DFT results

1. Cs2AgYCl6 (space group Fm-3m): r²SCAN unit cell volume (40 atoms) 1228 Å³
2. Cd$_{2}$Sn$_{2}$As$_{2}$PSb (space group C2, no. 5): HSE unit cell volume 465.6 Å³, number of formula units Z 2
3. GdHg$_{2}$ (space group P6/mmm, no. 191): r²SCAN cell volume (3 atoms) 72.36 Å³
4. HfVNi$_{6}$ (space group P-6m2, no. 187): MACE-MPA-0 (machine-learned potential) volume of the unit cell (Z = 1) 96.56 Å³, volume per atom 12.07 Å³
5. BaAuZn$_{2}$Si (space group I4mm, no. 107): DFT-LDA unit cell volume 200.3 Å³, number of formula units Z 2
6. CsWO$_{3}$F (space group P1, no. 1): r²SCAN unit cell volume (12 atoms) 199.1 Å³
7. α-As: r2SCAN+D3(BJ) volume of the conventional unit cell (hexagonal axes, 6 atoms) 129.8 Å³, volume per atom 21.63 Å³
8. In$_{8}$Ga$_{4}$Sb$_{5}$P$_{7}$ (space group C2, no. 5): r2SCAN+rVV10 unit cell volume 1296 Å³, number of atoms in the cell 48
9. V$_{2}$Tl (space group I4/mmm, no. 139): MS1 unit cell volume (Z = 2) 97.04 Å³, volume per atom 16.17 Å³
10. Hf$_{2}$ZrAl (space group P4/mmm, no. 123): rev-vdW-DF2 unit-cell volume 80.72 Å³, number of formula units Z 1
11. GeSi$_{7}$ (space group Cm, no. 8): Tersoff (force field) conventional cell volume 325.4 Å³, number of formula units Z 2
12. In$_{2}$GaSb$_{3}$ (space group P-4m2, no. 115): PET-OMAD-S (machine-learned potential) unit cell volume (12 atoms) 390.1 Å³, volume per atom 32.51 Å³
13. Ba2BiNbO6 (space group P4/mmm): MACE-MPA-0 (machine-learned potential) unit-cell volume (10 atoms) 163.8 Å³
14. Sc$_{9}$Bi$_{5}$O$_{5}$ (space group P4/n, no. 85): r2SCAN+rVV10 conventional cell volume 737.6 Å³, number of formula units Z 2, volume per atom 19.41 Å³
15. rock-salt BaS (space group Fm-3m, no. 225): PET-OMat-S+D3(BJ) (machine-learned potential) volume of the conventional unit cell 260.8 Å³, number of formula units Z 4, volume per atom 32.60 Å³
16. MnF2 (space group Fm-3m): r²SCAN volume of the unit cell 137.2 Å³, number of formula units Z 4
17. MgCu$_{2}$SiTe$_{3}$Se (space group Cm, no. 8): SevenNet-0 (machine-learned potential) unit cell volume (16 atoms) 429.5 Å³
18. ErV2CoH6 (space group Amm2): PET-OMat-S (machine-learned potential) (remark: not the ground state) conventional cell volume 160.8 Å³, number of atoms in the cell 20, volume per atom 8.039 Å³
19. AcRh (space group Cmcm, no. 63): r²SCAN unit-cell volume (8 atoms) 207.8 Å³
20. Ba$_{2}$MnMoO$_{6}$ (space group Fm-3m, no. 225): GGA-PBEsol unit-cell volume (Z = 4) 512.8 Å³
21. HfZr$_{2}$RuN$_{4}$ (space group I4/mmm, no. 139): PET-OMat-S (machine-learned potential) conventional cell volume 185.7 Å³, number of atoms in the cell 16
22. ScTi$_{2}$Os$_{3}$ (space group P4/mmm, no. 123): r²SCAN cell volume 91.20 Å³, number of atoms in the cell 6, volume per atom 15.20 Å³
23. Cs2CeCl6 (dicesium cerium hexachloride) (space group P-3m1, #164): HSE volume of the unit cell (Z = 1) 311.7 Å³
24. ScCuSSe (space group C2/m, no. 12): GGA-PBEsol cell volume 302.6 Å³, number of formula units Z 4
25. Cs$_{2}$CaSnS$_{4}$ (space group I-42m, no. 121): r²SCAN cell volume 510.2 Å³, number of formula units Z 2
26. BaLaTi$_{2}$O$_{6}$ (space group P4/mmm, no. 123): MACE-MPA-0 (machine-learned potential) unit-cell volume 127.7 Å³, number of formula units Z 1, volume per atom 12.77 Å³
27. TlAuTe$_{2}$ (space group P4/mbm, no. 127): GGA-PBE cell volume V (8 atoms) 271.3 Å³, volume per atom 33.91 Å³
28. U$_{2}$RhC$_{2}$ (space group I4/mmm, no. 139): MACE-MPA-0 (machine-learned potential) unit cell volume (10 atoms) 147.8 Å³
29. MoIr$_{5}$Al$_{4}$ (space group P4/mmm, no. 123): HSE unit-cell volume 135.2 Å³, number of formula units Z 1
30. Ge$_{3}$Si$_{3}$C$_{4}$ (space group R3m, no. 160): GFN1-xTB (tight binding) (remark: doubtful: it relaxed to a cell whose proportions differ from the given one's by over 8%) unit cell volume (hexagonal axes, 30 atoms) 433.3 Å³
31. CdGa$_{2}$SnAs$_{4}$ (space group I-42m, no. 121): r²SCAN unit-cell volume (Z = 2) 407.1 Å³
32. CsInH$_{4}$ (space group R3m, no. 160): r²SCAN conventional cell volume (hexagonal axes) 408.6 Å³, number of atoms in the cell 18